DFT results

Sn2AlCaBa2 (Ibam, orthorhombic) / r2SCAN / cell volume: 841.2 Å³ / number of formula units Z: 4
CHBNF3 (Pnma, orthorhombic) / HSE06+D3 / cell volume: 348.9 Å³ / number of atoms in the cell: 28
AlCs2ClF4 (I4/mcm, tetragonal) / r2SCAN / cell volume (32 atoms): 945.6 Å³
Pd3Te2 (R32, rhombohedral) / r²SCAN+SOC / cell volume (hexagonal axes, Z = 3): 322.8 Å³
SiGe (Cm) / PBE / cell volume (12 atoms): 264.5 Å³
InZr2Te4 (P2/m, monoclinic) / MACE-MPA-0 (machine-learned potential) / cell volume: 237.6 Å³ / number of atoms in the cell: 7
AlCuCo (F-43m, cubic) / r2SCAN / cell volume (Z = 4): 170.1 Å³
Co2Ir (I4/mcm, tetragonal) / PET-OMat-S (machine-learned potential) / cell volume: 163.0 Å³ / number of formula units Z: 4
K2NaCsCl4 (Amm2, orthorhombic) / r2SCAN / cell volume: 521.2 Å³ / number of formula units Z: 2
MoZrTi2Se8 (P2/m, monoclinic) / rVV10 / cell volume: 276.4 Å³ / number of atoms in the cell: 12 / volume per atom: 23.04 Å³
Bi2HgBa2 (Ibam, orthorhombic) / PBEsol / cell volume (20 atoms): 770.6 Å³ / volume per atom: 38.53 Å³
Rb2K2CdBi2 (R-3m) / PBEsol / cell volume (hexagonal axes, 21 atoms): 1004 Å³ / volume per atom: 47.81 Å³
MnCuNaO4 (P2_1/m, monoclinic) / r²SCAN+U / cell volume: 159.6 Å³ / number of atoms in the cell: 14
PbCd5Se6 (C2/m, monoclinic) / PBEsol / cell volume: 556.6 Å³ / number of atoms in the cell: 24
PtRh4Si2 (R-3m, rhombohedral) / vdW-DF3-opt1 / cell volume (hexagonal axes, 21 atoms): 300.9 Å³
AuIrTi4 (P4/mmm, tetragonal) / HSE06 / cell volume (6 atoms): 96.33 Å³ / volume per atom: 16.05 Å³
AlInO3 (R3, rhombohedral) / SevenNet-l3i5 (machine-learned potential) / cell volume (hexagonal axes, Z = 6): 335.3 Å³ / volume per atom: 11.18 Å³
PtMoTi2 (Fm-3m, cubic) / PET-OMAD-S (machine-learned potential) / cell volume: 240.4 Å³ / number of atoms in the cell: 16
Co2VTi (P3m1, trigonal) / PBEsol / cell volume (Z = 3): 145.4 Å³
Bi3RuMnP (Pm, monoclinic) / PBEsol (remark: not the ground state) / cell volume: 128.0 Å³ / number of atoms in the cell: 6 / volume per atom: 21.34 Å³
Si3GeSn2 (I-4m2) / PBEsol / cell volume: 299.7 Å³ / number of atoms in the cell: 12
Li2H6SO3 (Amm2, orthorhombic) / rVV10 / cell volume: 221.4 Å³ / number of formula units Z: 2
hcp iron (P6_3/mmc, hexagonal) / r2SCAN / cell volume: 19.73 Å³ / number of atoms in the cell: 2
chalcopyrite CuBSe2 (I-42d) / r2SCAN / cell volume (16 atoms): 270.3 Å³